First-principles data

* NiCu5 (Cm): r²SCAN ε′(633 nm) -13, imaginary part of the dielectric constant at a wavelength of 633 nm 16